Calculated properties

According to PBEsol, Hf$_2$Zr$_4$Ga$_3$N$_3$ (P1, no. 1) has a unit-cell volume of 186.9 Å³ and a number of formula units Z of 1.

According to r2SCAN, Sr2CoRuO6 (C2/m) has a unit cell volume (20 atoms) of 238.8 Å³.

At the SevenNet-l3i5 (machine-learned potential) level, GaY$_3$N$_4$ (C2/m, no. 12) shows a unit-cell volume of 219.3 Å³ and a number of formula units Z of 2.

According to PBEsol, CsK$_2$TeH (P4/mmm, no. 123) has a unit-cell volume of 165.8 Å³ and a number of formula units Z of 1.

At the vdW-DF3-opt2 level, B3 magnesium monosulfide shows a volume of the unit cell of 181.7 Å³, a number of formula units Z of 4 and a volume per atom of 22.72 Å³.

According to r2SCAN, Sr$_5$Si$_2$Bi (I4/mcm, no. 140) has a cell volume V (Z = 4) of 1088 Å³ and a volume per atom of 34.00 Å³.

At the PET-MAD-S 1.6 (machine-learned potential) level, CaWSe$_4$ (P2/c, no. 13) shows a volume of the unit cell (Z = 2) of 302.6 Å³.

At the r2SCAN level, MnP-type platinum monosilicide shows a unit cell volume of 120.8 Å³ and a number of atoms in the cell of 8.

According to r2SCAN+rVV10, Tl$_3$TaS$_2$ (P-6m2, no. 187) has a cell volume V (Z = 1) of 143.4 Å³.

At the r2SCAN level, SrLa$_2$Sn$_2$ (P4/mbm, no. 127) shows a conventional cell volume (10 atoms) of 346.1 Å³.

According to r2SCAN+rVV10, KTl$_2$TaSe$_4$ (I-42m, no. 121) has a conventional cell volume of 491.4 Å³, a number of atoms in the cell of 16 and a volume per atom of 30.71 Å³.

According to PET-OMat-S (machine-learned potential), TaGe (I41md) has a unit-cell volume (Z = 4) of 144.5 Å³.

At the r2SCAN+rVV10 level, wurtzite indium monoantimonide (P6$_3$mc, no. 186) shows a unit cell volume (Z = 2) of 138.6 Å³.

According to PBEsol, HgPb$_3$S$_4$ (P-43m, no. 215) has a volume of the unit cell (8 atoms) of 258.4 Å³.

At the r2SCAN level, Zr$_5$CrSb$_2$ (I4/mcm, no. 140) shows a cell volume of 694.1 Å³ and a number of atoms in the cell of 32.

At the r2SCAN level, Rb$_2$BiTaO$_6$ (R-3m, no. 166) shows a unit cell volume (hexagonal axes, Z = 6) of 838.8 Å³.

At the PBEsol level, TiNbNi (I4mm, no. 107) shows a volume of the unit cell (6 atoms) of 88.52 Å³.

According to AM05, antifluorite sodium monosulfide has a volume of the unit cell of 285.0 Å³ and a number of atoms in the cell of 12.

According to HSE06, Cu$_2$CdIn$_2$Se$_5$ (Cm, no. 8) has a volume of the unit cell of 513.1 Å³ and a number of atoms in the cell of 20.

According to PBE, ordered PbZr$_{0.5}$Ti$_{0.5}$O$_3$ (Amm2, no. 38) has a cell volume (20 atoms) of 284.0 Å³.

At the r2SCAN level, Hf$_3$ZrC$_2$ (Pm, no. 6) shows a unit cell volume of 99.11 Å³, a number of formula units Z of 1 and a volume per atom of 16.52 Å³.

At the HSE06 level, HfTiSe$_4$ (Pc, no. 7) shows a unit cell volume of 256.0 Å³, a number of formula units Z of 2 and a volume per atom of 21.34 Å³.

At the r2SCAN level, Mn$_2$Ru$_5$ (C2/c, no. 15) shows a volume of the conventional unit cell of 376.0 Å³ and a number of formula units Z of 4.

According to r2SCAN, AgBrF (C2/c, no. 15) has a volume of the conventional unit cell (Z = 4) of 263.6 Å³.